Computed values

* RbFe2Te3 (Cmcm, No. 63): r2SCAN net moment 0.00 μB/formula unit
* CaRhIn (Pnma, No. 62): r2SCAN magnetic moment 0.00 μB/formula unit